Computed values

| Compound | Functional | Interface energy [J/m²] |
|---|---|---|
| C49-TiSi2/Si(001) interface, with interfacial As | DFT-r2SCAN | 1.34 |